Computed values

- Tb5Ge3C (#193): DFT-r2SCAN Ge-site V_zz 9.95 ×10²¹ V/m², germanium electric field gradient (EFG) asymmetry parameter 0.19, unsigned quadrupole coupling constant (QCC) of Ge 47.1 MHz, highest ν_NQR(Ge) 7.83 MHz, C-site V_zz -1.20 ×10²¹ V/m², carbon electric field gradient (EFG) asymmetry parameter 0.00
- Pm-3m ScPd3(100)/Pm-3m SrTiO3(100): r2SCAN+rVV10 shortest film–substrate distance 2.04 Å, dipole-induced potential shift at the interface 2.82 eV